Calculated properties

Calculations on Na4CdP2 (space group R-3m) with r²SCAN+rVV10 yield a band-gap shift per unit pressure of 73.2 meV/GPa, a calculated derivative of the band gap with respect to ln V of -1.94 eV, a calculated slope of the minimum direct gap vs. ln(V/V0) of -2.09 eV and a bulk modulus (K) of 26.5 GPa. With r²SCAN+rVV10, we obtain for HfTe2S6 (space group C2/m) a band-gap shift per unit pressure of -29.6 meV/GPa, a calculated derivative of the band gap with respect to ln V of 0.77 eV, a calculated slope of the minimum direct gap vs. ln(V/V0) of 0.65 eV and a bulk modulus (K) of 25.8 GPa. Calculations on MnCrTeO6 (space group C2/c) with r²SCAN+U yield a band-gap shift per unit pressure of 32.9 meV/GPa, a calculated derivative of the band gap with respect to ln V of -4.66 eV, a d ln μ/d ln V of the magnetic moment μ of 0.28 and a bulk modulus (K) of 142 GPa. With r2SCAN meta-GGA, we obtain for ScNiAs (space group F-43m) a band-gap shift per unit pressure of 4.5 meV/GPa, a calculated derivative of the band gap with respect to ln V of -0.58 eV, a calculated slope of the minimum direct gap vs. ln(V/V0) of -1.90 eV and a bulk modulus (K) of 127 GPa. With r²SCAN+rVV10, we obtain for molybdenum trioxide-II (space group P2_1/m) a band-gap shift per unit pressure of -16.7 meV/GPa, a calculated derivative of the band gap with respect to ln V of 0.69 eV, a calculated slope of the minimum direct gap vs. ln(V/V0) of 1.29 eV and a bulk modulus (K) of 41.3 GPa. Calculations on Cu2ZnO4 (space group I4_1/a) with r2SCAN meta-GGA yield a band-gap shift per unit pressure of 6.7 meV/GPa, a calculated derivative of the band gap with respect to ln V of -1.04 eV, a calculated slope of the minimum direct gap vs. ln(V/V0) of -0.33 eV and a bulk modulus (K) of 155 GPa. Calculations on CaVO2(PO4) (space group P21/c) with r2SCAN meta-GGA yield a band-gap shift per unit pressure of 16.0 meV/GPa, a calculated derivative of the band gap with respect to ln V of -1.41 eV, a calculated slope of the minimum direct gap vs. ln(V/V0) of -1.87 eV and a bulk modulus (K) of 88.2 GPa. Calculations on LaCrSe3 (space group Pnma) with r2SCAN meta-GGA yield a band-gap shift per unit pressure of -18.3 meV/GPa, a calculated derivative of the band gap with respect to ln V of 1.37 eV, a calculated slope of the minimum direct gap vs. ln(V/V0) of 1.37 eV, a d ln μ/d ln V of the magnetic moment μ of 0.42 and a bulk modulus (K) of 74.6 GPa.